Task: estimate the HSE06 + spin-orbit coupling result for holes in the valence band of double perovskite MoMgSr2O6 (#87).
Answer: (PF/τ)_max (300 K) 29 ×10¹⁰ W/(m K² s), (PF/τ)_max (600 K) 55 ×10¹⁰ W/(m K² s) and (PF/τ)_max (900 K) 66 ×10¹⁰ W/(m K² s)

Task: estimate the r2SCAN + spin-orbit coupling result for holes in the valence band of Cu2YLaO4 (#164).
Answer: (PF/τ)_max (300 K) 30 ×10¹⁰ W/(m K² s), (PF/τ)_max (600 K) 41 ×10¹⁰ W/(m K² s) and (PF/τ)_max (900 K) 40 ×10¹⁰ W/(m K² s)

Q: What does HSE06 + spin-orbit coupling give for holes in the valence band of NbTiSbO6 (#2)?
A: The (PF/τ)_max (300 K) is 8.0 ×10¹⁰ W/(m K² s), the (PF/τ)_max (600 K) is 16 ×10¹⁰ W/(m K² s) and the (PF/τ)_max (900 K) is 20 ×10¹⁰ W/(m K² s).

Q: What does HSE06 + spin-orbit coupling give for holes in SrAg2SiSe2S2 (C2)?
A: The (PF/τ)_max (300 K) is 2.8 ×10¹⁰ W/(m K² s), the (PF/τ)_max (600 K) is 7.6 ×10¹⁰ W/(m K² s) and the (PF/τ)_max (900 K) is 14 ×10¹⁰ W/(m K² s).